{"compound": "monoclinic Ce2CrCs2Se6", "space_group": "#12", "method": "r2SCAN+rVV10", "energy above hull (E_hull) [meV/atom]": 82, "cohesive energy E_c [eV atom⁻¹]": 4.35, "density of states at the Fermi level [per eV per atom]": 0.96, "Sommerfeld parameter γ from the bare DOS at E_F [mJ/(mol K²)]": 25.0, "crystal density [g/cm3]": 4.86}
{"compound": "orthorhombic Au6YZn6", "space_group": "#71", "method": "r2SCAN", "energy above hull (E_hull) [meV/atom]": 9, "cohesive energy E_c [eV atom⁻¹]": 2.98, "density of states at the Fermi level [per eV per atom]": 0.30, "Sommerfeld parameter γ from the bare DOS at E_F [mJ/(mol K²)]": 9.2, "crystal density [g/cm3]": 12.75, "formation energy E_f calculated with spin–orbit coupling (SOC) [eV atom⁻¹]": -0.407}
{"compound": "tetragonal Au2MnPd5", "space_group": "#139", "method": "r2SCAN", "energy above hull (E_hull) [meV/atom]": 7, "cohesive energy E_c [eV atom⁻¹]": 4.06, "density of states at the Fermi level [per eV per atom]": 0.58, "Sommerfeld parameter γ from the bare DOS at E_F [mJ/(mol K²)]": 10.88, "crystal density [g/cm3]": 13.1, "formation energy E_f calculated with spin–orbit coupling (SOC) [eV atom⁻¹]": -0.249}
{"compound": "Ag2AlF6", "space_group": "P21/c", "method": "r2SCAN", "energy above hull (E_hull) [meV/atom]": 42, "cohesive energy E_c [eV atom⁻¹]": 4.01, "density of states at the Fermi level [per eV per atom]": 0.19, "Sommerfeld parameter γ from the bare DOS at E_F [mJ/(mol K²)]": 3.96, "crystal density [g/cm3]": 4.69}
{"compound": "cubic O4Tl3", "space_group": "#227", "method": "r2SCAN", "energy above hull (E_hull) [meV/atom]": 34, "cohesive energy E_c [eV atom⁻¹]": 3.26, "density of states at the Fermi level [per eV per atom]": 0.25, "Sommerfeld parameter γ from the bare DOS at E_F [mJ/(mol K²)]": 4.06, "crystal density [g/cm3]": 9.97, "formation energy E_f calculated with spin–orbit coupling (SOC) [eV atom⁻¹]": -0.697}
{"compound": "tetragonal AsOThTi", "space_group": "#129", "method": "r2SCAN", "energy above hull (E_hull) [meV/atom]": 18, "cohesive energy E_c [eV atom⁻¹]": 6.39, "density of states at the Fermi level [per eV per atom]": 0.19, "Sommerfeld parameter γ from the bare DOS at E_F [mJ/(mol K²)]": 1.76, "crystal density [g/cm3]": 8.60, "formation energy E_f calculated with spin–orbit coupling (SOC) [eV atom⁻¹]": -2.306}
{"compound": "orthorhombic CsF7Hg2", "space_group": "#65", "method": "r2SCAN+rVV10", "energy above hull (E_hull) [meV/atom]": 35, "cohesive energy E_c [eV atom⁻¹]": 2.52, "density of states at the Fermi level [per eV per atom]": 0.26, "Sommerfeld parameter γ from the bare DOS at E_F [mJ/(mol K²)]": 6.2, "crystal density [g/cm3]": 6.20, "formation energy E_f calculated with spin–orbit coupling (SOC) [eV atom⁻¹]": -1.682}
{"compound": "tetragonal AgAu3Ga4Sr2", "space_group": "#115", "method": "r2SCAN", "energy above hull (E_hull) [meV/atom]": 3, "cohesive energy E_c [eV atom⁻¹]": 3.38, "density of states at the Fermi level [per eV per atom]": 0.42, "Sommerfeld parameter γ from the bare DOS at E_F [mJ/(mol K²)]": 9.9, "crystal density [g/cm3]": 8.94, "formation energy E_f calculated with spin–orbit coupling (SOC) [eV atom⁻¹]": -0.591}
{"compound": "monoclinic MnNi2Pt8", "space_group": "#12", "method": "r2SCAN", "energy above hull (E_hull) [meV/atom]": 39, "cohesive energy E_c [eV atom⁻¹]": 5.49, "density of states at the Fermi level [per eV per atom]": 0.80, "Sommerfeld parameter γ from the bare DOS at E_F [mJ/(mol K²)]": 20.7, "crystal density [g/cm3]": 18.05, "formation energy E_f calculated with spin–orbit coupling (SOC) [eV atom⁻¹]": -0.205}
{"compound": "Pd8AuAs2", "space_group": "C2/m", "method": "r2SCAN", "energy above hull (E_hull) [meV/atom]": 37, "cohesive energy E_c [eV atom⁻¹]": 4.08, "density of states at the Fermi level [per eV per atom]": 0.41, "Sommerfeld parameter γ from the bare DOS at E_F [mJ/(mol K²)]": 10.7, "crystal density [g/cm3]": 11.32, "formation energy E_f calculated with spin–orbit coupling (SOC) [eV atom⁻¹]": -0.261}
{"compound": "tetragonal Ga4In3", "space_group": "#139", "method": "r2SCAN", "energy above hull (E_hull) [meV/atom]": 102, "cohesive energy E_c [eV atom⁻¹]": 2.55, "density of states at the Fermi level [per eV per atom]": 0.40, "Sommerfeld parameter γ from the bare DOS at E_F [mJ/(mol K²)]": 6.51, "crystal density [g/cm3]": 6.86}
{"compound": "tetragonal Co2Ni4Zr", "space_group": "#139", "method": "r2SCAN", "energy above hull (E_hull) [meV/atom]": 79, "cohesive energy E_c [eV atom⁻¹]": 5.01, "density of states at the Fermi level [per eV per atom]": 0.87, "Sommerfeld parameter γ from the bare DOS at E_F [mJ/(mol K²)]": 14.35, "crystal density [g/cm3]": 8.69}